DFT results

compound, space group, case, theory, calculated energy band gap [eV]
Sn7S6Se, "R-3, No. 148", +2.25% biaxial (11-20) strain at constant perpendicular cell length, DFT-HSE06, 0.00